Calculated properties

triclinic BiEu3O7 [P-1] / r²SCAN / Bi–O nearest-neighbor distance 2.06 Å / Eu–O nearest-neighbor distance 2.22 Å
orthorhombic SnAg2S2Te [Cmc21], +1% uniaxial strain along [100] / GGA-PBEsol / E(ε) − E(0) 0.331 meV per atom / longitudinal stress in uniaxial tension (+) or compression (−) 0.418 GPa
HfSnS4 [P3m1], +3% uniaxial strain along [1-100] / PET-OMat-S+D3(BJ) (machine-learned potential) / average volume per atom 22.7 Å³/atom
Sn3Si5 [I-42m] / DFT-LDA / bulk modulus B 71 GPa